Within r2SCAN+U, orthorhombic W₃Fe₂O₁₂ is found to have a formation energy of -2.0 eV per atom.